Calculated properties

HSE06 gives MnAl2 [P4/mmm] a DOS near EF (about ±0.4 eV) of 0.314 states/eV per atom, a spin polarisation near the Fermi level of -21.79 % and a max. atomic spin moment ms of 3.104 μ_B.
r2SCAN with HSE06 band edges gives Ho on the Na site in F₆Na₂RbTm [R3, #146] (site 3a at 0 0 0.22) (remark: 4f levels left out) a (0/−) CTL above the VBM of 8.46 eV and a (0/−) CTL below the CBM of 0.06 eV.
SevenNet-l3i5 (machine-learned potential) gives TiNbTaC3 [Imm2] a bulk modulus B0 of 299 GPa.
r2SCAN+rVV10 gives NbN(10-10) (P-6m2)/HoTl(110) (Pm-3m) a work of separation W_sep of 2.37 J m⁻², a minimum interfacial distance of 2.20 Å and a contact potential difference of 1.58 eV.
r²SCAN predicts that HfP2O7 [P21/c] has an electron effective mass along a direction 10° from [100] of 1.1 m_e, an electron m* at 10° relative to the a–b plane normal of 2.2 m_e and a me* along b of 2.6 m_e.
r²SCAN gives Sc2Ir5AlSi2 [P4/mbm] a lightness in the CIE L*a*b* color space of 77, a CIELAB red-green coordinate a* of 1, a CIE 1976 b* coordinate of 10 and a colour coordinate C* (CIELAB) of 10.
LDA gives Zn3S2Se [P31m] (remark: doubtful: it includes the strain energy of another functional's geometry) a ΔHf of -0.8 eV atom⁻¹.
PET-OMat-S (machine-learned potential) predicts that Mn4Al4SiGe3 [I4mm] has a polycrystalline shear modulus in the Voigt-Reuss-Hill approximation of 62.39 GPa, a Young's modulus (Voigt–Reuss–Hill average) of 160.0 GPa, a max. Γ phonon freq. (computed cell) of 369.0 cm-1, an energy relative to the composition-weighted average of MnAlGe and MnAlSi in their P4/nmm forms of 4.305 meV/atom, a νH of 0.282 and an isotropic aggregate VP of 6.151 km s⁻¹.
AMSET without the carriers' screening of phonons (r2SCAN's bands fitted to HSE06's, with spin-orbit coupling) predicts that Cu2ZnSiTeSe3 [Cm] has an AMSET carrier mobility at an n-type doping level of 10¹⁹ cm⁻³ and T = 600 K of 128 cm² V⁻¹ s⁻¹.
r²SCAN predicts that the (110) surface of Ta2Pt3S8 [Pbam] (ending in Pt over S, S and Ta) has a Pt surface-atom displacement along the outward normal, referenced to the slab center of -0.10 Å.
r2SCAN+rVV10 predicts that Ag2TaF8 [C2/m] has a V/N of 14 Å³/atom.
WC predicts that VFeCoGa [F-43m] has a calculated band gap of 0.0 eV.
HSE06 gives a Nb(Cu) center in 2H β-CuCNS (1 of 8 replaced) a substitution energy of 2.7 eV.
r²SCAN predicts that Ag2PbO2 [C2/c] has a minimum Ag–O interatomic distance of 2.10 Å and a minimum Pb–O interatomic distance of 2.24 Å.
r²SCAN gives Nd5Ir3 [P4/ncc] an average Bader charge of Nd of 1.29 e and an average Bader charge of Ir of -2.15 e.
r²SCAN gives MgTaIrZn [F-43m] a ΔHf of -0.4 eV atom⁻¹.
r2SCAN+rVV10 gives a-(Ta2O5)0.6(Nb2O5)0.4 (remark: a learned potential made the glass) a density of 6.15 g/cm³.
r2SCAN+U gives KIn2CrF6 [Pnnm] a minimum Cr–F interatomic distance of 1.92 Å, a minimum In–F interatomic distance of 2.38 Å and a minimum K–F interatomic distance of 2.65 Å.
r²SCAN gives TiAgGa [P63/mmc] ((0001) in-plane biaxial strain of +1%) (remark: doubtful) a strain energy Es of 2.646 meV/atom.
HSE12 gives Ga8NP7 [P-4m2] a calculated direct gap Eg,dir of 1.709 eV.
Meep, on r2SCAN+rVV10 with the gap of HSE06 gives AgBiTe2 [I-42d] a wire-grid polarizer extinction ratio at 248 nm of 27.7 dB and a transmission of the wire grid at 248 nm of 44 %.
r²SCAN predicts that face-centered cubic Ag has an average energy of a set of vacancies of 0.87 eV.
r2SCAN+rVV10 gives VN(100) (Fm-3m)/NaTlO2(10-14) (R-3m) a minimum interfacial distance of 1.64 Å and a potential step due to the interface dipole of -0.12 eV.
r²SCAN gives SrCu3Al5 [Cmcm] a g(EF) of 0.30 per eV per atom.